Calculated properties

At the r²SCAN+rVV10 level, C7H3Cl2NO [P-1, no. 2] shows an energy offset between the first and second valence bands of 0.13 eV.
According to r²SCAN+rVV10, Bi1 Cl5 Hg4 Se2 [P21/c, no. 14] has an energy offset between the first and second valence bands of 0.04 eV.
According to r²SCAN+rVV10, C12H13NO6 [P-1, no. 2] has an energy offset between the first and second valence bands of 0.35 eV.
According to r2SCAN meta-GGA, vanadium dioxyfluoride [Cc, no. 9] has an energy offset between the first and second valence bands of 0.17 eV.
At the r2SCAN meta-GGA level, Ba2ZnS2F2 [P-4m2] shows an energy offset between the first and second valence bands of 0.00 eV.
At the r²SCAN+rVV10 level, As1 Ce1 P1 Sr1 [R3m, no. 160] shows an energy offset between the first and second valence bands of 0.00 eV.
At the r2SCAN meta-GGA level, As2 Fr3 O8 Y1 [P-3m1, no. 164] shows an energy offset between the first and second valence bands of 0.00 eV.
According to r2SCAN meta-GGA, Bi2 Na3 S6 Tm1 [C2/m, no. 12] has an energy offset between the first and second valence bands of 0.54 eV.
At the r2SCAN meta-GGA level, As2 Ca1 O8 Zr1 [C2/m, no. 12] shows an energy offset between the first and second valence bands of 0.47 eV.
At the r²SCAN+rVV10 level, C15H19AgBrN3O [P-1] shows an energy offset between the first and second valence bands of 0.59 eV.
According to r²SCAN+rVV10, C4H6NiS6 [P21/c, no. 14] has an energy offset between the first and second valence bands of 0.00 eV.
According to r2SCAN meta-GGA, Ba1 O8 Tc2 [C2/m, no. 12] has an energy offset between the first and second valence bands of 0.00 eV.
At the r2SCAN meta-GGA level, huntite-type yttrium gallium borate shows an energy offset between the first and second valence bands of 0.26 eV.
According to r²SCAN+rVV10, strontium indium sulfide [Fddd, no. 70] has an energy offset between the first and second valence bands of 0.00 eV.
According to r²SCAN+rVV10, Rb3 S6 Tb1 Y2 [C2/m, no. 12] has an energy offset between the first and second valence bands of 0.00 eV.
At the r2SCAN meta-GGA level, Cu2 S8 Tl2 Zr3 [C2/m, no. 12] shows an energy offset between the first and second valence bands of 0.11 eV.
According to r2SCAN meta-GGA, Cs3 F8 Sb1 [P63mc, no. 186] has an energy offset between the first and second valence bands of 0.05 eV.
According to r²SCAN+rVV10, C12H8N2O4Pd [P21/c, no. 14] has an energy offset between the first and second valence bands of 0.00 eV.
At the r2SCAN meta-GGA level, Ag4SiSe4 [Cm] shows an energy offset between the first and second valence bands of 0.26 eV.
According to r2SCAN meta-GGA, NaMgGa(SO4)3 [R3c] has an energy offset between the first and second valence bands of 0.00 eV.
According to r²SCAN+rVV10, silver triflate [R-3, no. 148] has an energy offset between the first and second valence bands of 0.34 eV.
According to r²SCAN+rVV10, cubic cesium potassium antimonide has an energy offset between the first and second valence bands of 0.00 eV.
At the r²SCAN+rVV10 level, C9H20O4S2 [P-1, no. 2] shows an energy offset between the first and second valence bands of 0.01 eV.
According to r²SCAN+rVV10, O1 S1 Sb2 Sr5 [P4/mmm, no. 123] has an energy offset between the first and second valence bands of 0.00 eV.